Simulation summary

Ga2 Mn1 Ru3 (space group P2/m, monoclinic) by DFT (PBEsol) (remark: another spin order may be lower) -> magnetic moment 2.43 μB/formula unit
Hg1 Ni1 Sn2 U2 (space group P-6m2, hexagonal) by SOGGA11 -> magnetic moment 0.00 μB/formula unit
Al4 Co8 Nb1 Ta3 (space group Pm-3m, cubic) by LAK (remark: another spin order may be lower) -> magnetic moment 8.0 μB/formula unit
Ge4 Th2 Zr3 (space group Pnma, orthorhombic) by r2SCAN meta-GGA -> magnetic moment 0.00 μB/formula unit
Ca1 Cl5 Mn1 Tl1 (space group C2/c, monoclinic) by r²SCAN+U+rVV10 -> magnetic moment 0.00 μB/formula unit
Ir1 O6 Rh2 (space group P4_2/mnm, tetragonal) by r2SCAN meta-GGA -> magnetic moment 0.50 μB/formula unit
Co2 Ge1 Ti1 (space group I4/mmm, tetragonal) by DFT-LDA (remark: another spin order may be lower) -> magnetic moment 1.65 μB/formula unit
Nb1 S4 V1 (space group P-6m2, hexagonal) by LDA (VWN) (remark: another spin order may be lower) -> magnetic moment 0.68 μB/formula unit
CrPt4AuP (space group P4/mmm) by BEEF-vdW (remark: another spin order may be lower) -> magnetic moment 3.94 μB/formula unit
Be1 C4 Fe1 N4 S4 (space group P2/m, monoclinic) by r²SCAN+rVV10 -> magnetic moment 0.00 μB/formula unit
K4 O5 S1 (space group I-4, tetragonal) by r2SCAN meta-GGA -> magnetic moment 0.00 μB/formula unit
Pt1 Sc4 Te1 (space group P2_1/m, monoclinic) by r2SCAN meta-GGA (remark: the magnetic order is undecided) -> magnetic moment 0.35 μB/formula unit